BaPt₂GaGe (I4mm) by DFT-r2SCAN => wavelength at the reflectance minimum 570 nm, reflectance at the local minimum of the reflection spectrum 38 %